BaZrN2 [P4/nmm]; derived from AMSET without the carriers' screening of phonons (r²SCAN's bands fitted to HSE06's, with spin-orbit coupling), and from the phonons' Boltzmann equation (r²SCAN); peak figure of merit with holes at 600 K for the lattice scaled from 300 K 0.24
orthorhombic AgInS2, temperature: 300; derived from AMSET without the carriers' screening of phonons (r²SCAN's bands fitted to HSE06's, with spin-orbit coupling), and from the phonons' Boltzmann equation (r²SCAN+rVV10); peak figure of merit with holes at 600 K for the lattice scaled from 300 K 0.86
B8 MgTe; derived from AMSET without the carriers' screening of phonons (r²SCAN's bands fitted to HSE06's, with spin-orbit coupling), and from the phonons' Boltzmann equation (r²SCAN+rVV10); peak figure of merit with holes at 600 K for the lattice scaled from 300 K 0.29
Na2AuAs [Cmcm]; derived from AMSET without the carriers' screening of phonons (r²SCAN's bands fitted to HSE06's, with spin-orbit coupling), and from the phonons' Boltzmann equation (r²SCAN); peak figure of merit with holes at 600 K for the lattice scaled from 300 K 1.07
InP; derived from AMSET without the carriers' screening of phonons (r²SCAN's bands fitted to HSE06's, with spin-orbit coupling), and from the phonons' Boltzmann equation (r²SCAN+rVV10); peak figure of merit with holes at 600 K for the lattice scaled from 300 K 0.082